Computed values

| Formula | Symmetry | Method | Total magnetic moment per atom [μ_B/atom] |
|---|---|---|---|
| HgIr2S4 | Fd-3m | r²SCAN | 0.00 |